Simulation summary

[LDA] wurtzite GaP in P63mc: volume of the conventional unit cell (4 atoms) = 80.24 Å³
[SevenNet-0 (machine-learned potential)] LaSiGeTaO8 in I-4m2: volume of the conventional unit cell (Z = 2) = 302.4 Å³
[r²SCAN+rVV10] NbOI2 in C2: volume of the conventional unit cell (Z = 4) = 434.1 Å³
[HSEsol] Al20Ti2La in Fd-3m: volume of the conventional unit cell = 3117 Å³, number of atoms in the cell = 184, volume per atom = 16.94 Å³
[MACE-MPA-0 (machine-learned potential)] Mg3SeO6 in R-3: volume of the conventional unit cell (hexagonal axes, Z = 6) = 637.8 Å³
[PBEsol] CoSi in Pmmn: volume of the conventional unit cell = 43.50 Å³, number of atoms in the cell = 4
[PET-MAD-S 1.6 (machine-learned potential)] Mo2NbN3 in P-6m2: volume of the conventional unit cell = 123.4 Å³, number of formula units Z = 2, volume per atom = 10.28 Å³
[r2SCAN] TiNbRu2 in Fm-3m: volume of the conventional unit cell = 242.2 Å³, number of formula units Z = 4
[r2SCAN] Dion–Jacobson perovskite Nb3Sr2RbO10: volume of the conventional unit cell (Z = 1) = 235.8 Å³
[r²SCAN+D3(BJ)] stannite-type GaZn2CuS4: volume of the conventional unit cell = 300.4 Å³, number of atoms in the cell = 16
[HSEsol] Mg2Pb in Fm-3m: volume of the conventional unit cell = 312.0 Å³, number of atoms in the cell = 12, volume per atom = 26.00 Å³
[r²SCAN+rVV10] SnLiAs in R-3m: volume of the conventional unit cell (hexagonal axes) = 394.9 Å³, number of formula units Z = 6